First-principles data

## Fe7Ir [P4/mmm], Fe and Ir on each other's sites, charge: 0
DFT-r2SCAN results
energy to exchange two nearby atoms: -0.01 eV

## Zr3Ga2 (110) surface [P4/mbm, no. 127], terminated by half a plane of Zr, with Zr beneath
DFT-r2SCAN results
work function: 3.25 eV

## Ba2GaAsN [P2_1/m, no. 11]
r²SCAN+rVV10 results
remark: metallic, and in good metals electrons carry most of the heat
bulk over shear modulus: 2.02
longitudinal sound speed: 3.78 km/s
transverse sound speed: 2.06 km/s
mean sound speed: 2.30 km/s
Debye temperature: 231 K
minimum lattice thermal conductivity: 0.50 W/(m K)

## Fe2Co3Ni [P4mm, no. 99]
GAM results
volume: 11.5 Å³/atom

## D022 VNi3
AM05 results
formation energy: -0.27 eV/atom

## amorphous indium-germanium-selenium (14 at.% In, 40 at.% Ge and 46 at.% Se)
r²SCAN+rVV10 results
remark: a learned potential made the glass; this method failed its lab check; its conductivities tend to be low
Allen-Feldman thermal conductivity (600 K): 0.222 W/(m K)

## Ba2MgSeO6 [Fm-3m, no. 225]
r²SCAN+D4 results
lowest optical phonon at the zone centre (negative if imaginary): 140.5 cm⁻¹
mean electronic relative permittivity: 4.030
long-wavelength refractive index (mean over directions): 2.008
birefringence (extraordinary less ordinary index): 0.000

## V5O12 [P21/c]
r²SCAN+U results
bulk over shear modulus: 1.40
longitudinal sound speed: 5.63 km/s
transverse sound speed: 3.40 km/s
mean sound speed: 3.76 km/s
Debye temperature: 457 K
minimum lattice thermal conductivity: 1.2 W/(m K)

## ZrNiAuAl [P-3m1, no. 164]
SevenNet-0 (machine-learned potential) results
formation energy: -0.60 eV/atom

## ScFe2Ga2C [P4/mmm]
DFT-r2SCAN results
formation energy: -0.20 eV/atom

## ZrPdZn11 [C2/m]
DFT-r2SCAN results
width of hyperbolic range: 0.00 eV
mean interband ε2 from 800 to 2500 nm: 46

## Rb2Li2P2S6 [C2/m]
DFT-HSE06 results
calculated least direct gap: 3.67 eV
calculated band gap with spin-orbit coupling: 3.49 eV